Simulation summary

Within PBEsol, C40 VSi2 is found to have a cell volume V (9 atoms) of 112.0 Å³ and a volume per atom of 12.44 Å³.
rhombohedral ZnCTe2 (R3m) was studied in rev-vdW-DF2, where its cell volume V (hexagonal axes) equals 264.7 Å³ and its number of atoms in the cell equals 12.
Within PET-OMat-S (machine-learned potential), monoclinic Fe4Co (C2/m) is found to have a cell volume V of 106.7 Å³ and a number of atoms in the cell of 10.
Ag5I4Cl (R3m) was studied in r2SCAN+rVV10, where its cell volume V (hexagonal axes) equals 982.8 Å³ and its number of formula units Z equals 3.
Within r2SCAN+rVV10, monoclinic Ge4Se3S (Pm) is found to have a cell volume V of 184.2 Å³ and a number of formula units Z of 1.
monoclinic Cs3NbO2(O2)2 (C2) was studied in r2SCAN, where its cell volume V equals 884.8 Å³ and its number of formula units Z equals 4.
O1-NiO2 (P-3m1) was studied in LDA, where its cell volume V (Z = 1) equals 26.70 Å³.
tetragonal AcMg2PdSi (I4/mmm) was studied in r2SCAN, where its cell volume V equals 445.2 Å³ and its number of formula units Z equals 4.